Computed values

[r2SCAN meta-GGA] CaIn (space group I4/mmm): shear modulus = 23.9 GPa, Young's modulus = 59.2 GPa, Poisson ratio = 0.24, density = 4.55 g/cm³, hydrostatic bulk modulus = 38.0 GPa, universal anisotropy index = 0.68
[r2SCAN+rVV10] Ag2ZrTe3 (space group C2/m, No. 12): formation energy = -0.56 eV/atom
[PET-OMat-S (machine-learned potential)] Na2ZnCdAs2 (space group P-4m2, No. 115): volume = 22.8 Å³/atom
[rSCAN] Li2Au2SeS (space group C2/m, No. 12), 2 + 2 superlattice (remark: doubtful: it includes the strain energy of another functional's geometry): formation energy = -0.72 eV/atom
[r2SCAN+rVV10] Sc2Sn2O5 (space group R-3m, No. 166): net magnetic moment = 0.00 μB/atom
[r2SCAN with HSE06 band edges] AIS (space group R-3m, No. 166), Co_In, in the growth that favours it most: formation energy with Fermi level in mid gap = 0.97 eV
[r2SCAN+rVV10 with HSE06 band edges] Fm-3m Pt (111)/Fm-3m Rb2SnCl6 (111) stack (remark: this method failed a lab check: a barrier's change between two metals on one substrate): electron barrier = 0.660 eV, hole barrier = 3.12 eV
[r2SCAN meta-GGA] LaPdIn5 (space group P4/mmm), (112) surface, ending in 2 In over LaPdIn: tensile surface stress averaged over directions = 1.4 N/m
[r2SCAN meta-GGA] Mg3HfCo8 (space group R3m): plasma frequency = 3.92 eV, rms Fermi velocity = 3.01 ×10⁵ m/s, resistivity times mean free path = 12.4 ×10⁻¹⁶ Ω m², lowest plasma frequency = 3.64 eV, highest plasma frequency = 4.05 eV, resistivity times mean free path along best axis = 11.4 ×10⁻¹⁶ Ω m²
[HSE06 hybrid DFT] TlAg2CaCl8 (space group P2/m, No. 10): sizes of the largest moments within atomic spheres (Ag) = 0.21 μB, sizes of the largest moments within atomic spheres (Cl) = 0.13 μB
[r2SCAN+U] Ni2.667Zn0.333V2O8 (space group Cmce, No. 64), substitutionally disordered alloy: mixing energy = 0.2 meV/atom, interaction parameter = 0.008 eV per shared site, density = 4.86 g/cm³, volume above Vegard's law = 0.0 %
[r2SCAN meta-GGA] Sr2GdTaO6 (space group C2/m): formation energy = -3.41 eV/atom